DFT results

AgTaS$_3$ in No. 63 by hybrid DFT (HSE06) → volume of the unit cell 373.6 Å³, number of formula units Z 4, volume per atom 18.68 Å³
Li$_2$HfSSe$_2$ in No. 12 by MACE-MPA-0 (machine-learned potential) → conventional cell volume (24 atoms) 513.4 Å³
CsKZn$_2$P$_2$ in No. 12 by DFT (r2SCAN) → cell volume V 314.4 Å³, number of formula units Z 2, volume per atom 26.20 Å³
Pt$_5$Ag in No. 189 by EAM (force field) → conventional cell volume 91.24 Å³, number of formula units Z 1
Hf$_2$NiPt in No. 11 by DFT (r2SCAN) → unit cell volume (8 atoms) 139.1 Å³
TaPt$_4$SSe$_9$ in No. 156 by rev-vdW-DF2 → cell volume V (15 atoms) 317.5 Å³
chalcopyrite zinc tin arsenide by SevenNet-l3i5 (machine-learned potential) → volume of the conventional unit cell 422.3 Å³, number of atoms in the cell 16
Ti$_2$PtSi$_2$ in No. 127 by DFT-PBEsol → volume of the conventional unit cell (10 atoms) 144.8 Å³
ScGaAlN$_3$ in No. 156 by DFT (LDA) → unit cell volume 56.59 Å³, number of formula units Z 1
Co$_4$Ni$_2$Al$_3$In$_3$ in No. 139 by DFT-PBEsol → conventional cell volume 315.6 Å³, number of formula units Z 2
Lu2O2Se in P-3m1 by DFT-PBE → volume of the conventional unit cell (Z = 1) 82.80 Å³
strontium titanate (SrTiO$_3$) in No. 161 by r²SCAN+D3(BJ) → unit cell volume (hexagonal axes, 30 atoms) 354.8 Å³, volume per atom 11.83 Å³
gallium(III) telluride (Ga$_2$Te$_3$) in No. 11 by SevenNet-0 (machine-learned potential) → volume of the conventional unit cell 330.5 Å³, number of atoms in the cell 10
In$_2$AlNSb$_2$ in No. 44 by DFT-PBEsol → conventional cell volume (12 atoms) 293.2 Å³
ScV3O9 in C2/c by hybrid DFT (HSE06) → cell volume V (52 atoms) 867.4 Å³
Ca$_4$GeS$_5$ in No. 79 by HISS+SOC → unit cell volume 455.8 Å³, number of formula units Z 2